Calculated properties

| Formula | Symmetry | System | Functional | Surface electron affinity [eV] |
|---|---|---|---|---|
| Cu$_{2}$GaBS$_{4}$ | I$\bar{4}$ | (102) surface plane, outermost layer S, subsurface Cu$_{2}$GaBS$_{2}$, from the bulk band edges | DFT-HSE06 | 3.01 |